Crystal & Symmetry & System & Method & Longest center-to-vertex distance in the Pd coordination polyhedron [Å] & Strain averaged over the two transverse directions [%] \\
\hline
VPdAu & Pmmm & +2% uniaxial strain along [001] & r2SCAN meta-GGA & 2.910 & -0.646 \\